DFT results

MgTl$_2$CsCl$_5$ (space group Immm) / r²SCAN+rVV10 shifted to the HSE06 gap / direct absorption onset at α = 1 μm⁻¹: 4.72 eV / computed onset–gap separation (E$_{onset}$ − E$_{gap}$): 0.03 eV / direct absorption onset at α = 10 μm⁻¹: 5.43 eV / α at 589 nm (direct transitions only): 0.00 per μm / photovoltaic efficiency limit of a 0.5 μm film from direct optical transitions: 0.0 %
H$_2$BrI (space group Cm) / r²SCAN+rVV10 shifted to the HSE06 gap / direct absorption onset at α = 1 μm⁻¹: 5.40 eV / computed onset–gap separation (E$_{onset}$ − E$_{gap}$): 0.70 eV / direct absorption onset at α = 10 μm⁻¹: 5.78 eV / α at 589 nm (direct transitions only): 0.00 per μm / photovoltaic efficiency limit of a 0.5 μm film from direct optical transitions: 0.0 %
Rb2SrPa2O7 (space group I4/mmm) / r²SCAN shifted to the HSE06 gap / direct absorption onset at α = 1 μm⁻¹: 5.46 eV / computed onset–gap separation (E$_{onset}$ − E$_{gap}$): 0.33 eV / direct absorption onset at α = 10 μm⁻¹: 6.03 eV / α at 589 nm (direct transitions only): 0.00 per μm / photovoltaic efficiency limit of a 0.5 μm film from direct optical transitions: 0.0 %
LiMnGe2O6 (space group C2/c) / r²SCAN+U shifted to the HSE06 gap / direct absorption onset at α = 1 μm⁻¹: 3.61 eV / computed onset–gap separation (E$_{onset}$ − E$_{gap}$): 0.30 eV / direct absorption onset at α = 10 μm⁻¹: 4.70 eV / α at 589 nm (direct transitions only): 0.00 per μm / photovoltaic efficiency limit of a 0.5 μm film from direct optical transitions: 0.8 %
La3WO6(BO3) (space group P63) / r²SCAN shifted to the HSE06 gap / direct absorption onset at α = 1 μm⁻¹: 5.00 eV / computed onset–gap separation (E$_{onset}$ − E$_{gap}$): 0.15 eV / direct absorption onset at α = 10 μm⁻¹: 5.18 eV / α at 589 nm (direct transitions only): 0.00 per μm / photovoltaic efficiency limit of a 0.5 μm film from direct optical transitions: 0.0 %
V$_3$Na$_2$O$_7$ (space group P-3) / r²SCAN+U shifted to the HSE06 gap / direct absorption onset at α = 1 μm⁻¹: 3.82 eV / computed onset–gap separation (E$_{onset}$ − E$_{gap}$): 0.10 eV / direct absorption onset at α = 10 μm⁻¹: 4.45 eV / α at 589 nm (direct transitions only): 0.00 per μm / photovoltaic efficiency limit of a 0.5 μm film from direct optical transitions: 0.2 %
InNaF$_3$ (space group C2/m) / r²SCAN shifted to the HSE06 gap / direct absorption onset at α = 1 μm⁻¹: 4.59 eV / computed onset–gap separation (E$_{onset}$ − E$_{gap}$): 1.17 eV / direct absorption onset at α = 10 μm⁻¹: 4.87 eV / α at 589 nm (direct transitions only): 0.00 per μm / photovoltaic efficiency limit of a 0.5 μm film from direct optical transitions: 0.0 %
K$_5$PO$_4$F$_2$ (space group Amm2) / r²SCAN shifted to the HSE06 gap / direct absorption onset at α = 1 μm⁻¹: 6.71 eV / computed onset–gap separation (E$_{onset}$ − E$_{gap}$): 1.34 eV / direct absorption onset at α = 10 μm⁻¹: 8.13 eV / α at 589 nm (direct transitions only): 0.00 per μm / photovoltaic efficiency limit of a 0.5 μm film from direct optical transitions: 0.0 %
NbAlCa$_2$O$_6$ (space group I4/m) / r²SCAN shifted to the HSE06 gap / direct absorption onset at α = 1 μm⁻¹: 5.01 eV / computed onset–gap separation (E$_{onset}$ − E$_{gap}$): 0.13 eV / direct absorption onset at α = 10 μm⁻¹: 5.45 eV / α at 589 nm (direct transitions only): 0.00 per μm / photovoltaic efficiency limit of a 0.5 μm film from direct optical transitions: 0.0 %
Zn$_2$MgCl$_6$ (space group Ibam) / r²SCAN+rVV10 shifted to the HSE06 gap / direct absorption onset at α = 1 μm⁻¹: 6.05 eV / computed onset–gap separation (E$_{onset}$ − E$_{gap}$): 0.04 eV / direct absorption onset at α = 10 μm⁻¹: 6.61 eV / α at 589 nm (direct transitions only): 0.00 per μm / photovoltaic efficiency limit of a 0.5 μm film from direct optical transitions: 0.0 %
SrPt(SO4)2 (space group C2/m) / r²SCAN shifted to the HSE06 gap / direct absorption onset at α = 1 μm⁻¹: 4.69 eV / computed onset–gap separation (E$_{onset}$ − E$_{gap}$): 0.86 eV / direct absorption onset at α = 10 μm⁻¹: 5.97 eV / α at 589 nm (direct transitions only): 0.00 per μm / photovoltaic efficiency limit of a 0.5 μm film from direct optical transitions: 0.0 %
Cs3BaMg2Br9 (space group P-3m1) / r²SCAN+rVV10 shifted to the HSE06 gap / direct absorption onset at α = 1 μm⁻¹: 5.25 eV / computed onset–gap separation (E$_{onset}$ − E$_{gap}$): 0.35 eV / direct absorption onset at α = 10 μm⁻¹: 6.03 eV / α at 589 nm (direct transitions only): 0.00 per μm / photovoltaic efficiency limit of a 0.5 μm film from direct optical transitions: 0.0 %
RbBa2NpO5 (space group Immm) / r²SCAN shifted to the HSE06 gap / direct absorption onset at α = 1 μm⁻¹: 3.60 eV / computed onset–gap separation (E$_{onset}$ − E$_{gap}$): 0.58 eV / direct absorption onset at α = 10 μm⁻¹: 5.38 eV / α at 589 nm (direct transitions only): 0.00 per μm / photovoltaic efficiency limit of a 0.5 μm film from direct optical transitions: 1.0 %
C13H16ClN3O2S (space group P-1) / r²SCAN+rVV10 shifted to the HSE06 gap / direct absorption onset at α = 1 μm⁻¹: 4.24 eV / computed onset–gap separation (E$_{onset}$ − E$_{gap}$): 0.08 eV / direct absorption onset at α = 10 μm⁻¹: 4.27 eV / α at 589 nm (direct transitions only): 0.00 per μm / photovoltaic efficiency limit of a 0.5 μm film from direct optical transitions: 0.0 %
C$_{11}$H$_{10}$N$_2$O$_5$S (space group P-1) / r²SCAN+rVV10 shifted to the HSE06 gap / direct absorption onset at α = 1 μm⁻¹: 5.35 eV / computed onset–gap separation (E$_{onset}$ − E$_{gap}$): 0.05 eV / direct absorption onset at α = 10 μm⁻¹: 5.41 eV / α at 589 nm (direct transitions only): 0.00 per μm / photovoltaic efficiency limit of a 0.5 μm film from direct optical transitions: 0.0 %
Li$_2$SeCl$_6$ (space group R-3) / r²SCAN+rVV10 shifted to the HSE06 gap / direct absorption onset at α = 1 μm⁻¹: 3.92 eV / computed onset–gap separation (E$_{onset}$ − E$_{gap}$): 0.07 eV / direct absorption onset at α = 10 μm⁻¹: 3.92 eV / α at 589 nm (direct transitions only): 0.00 per μm / photovoltaic efficiency limit of a 0.5 μm film from direct optical transitions: 0.1 %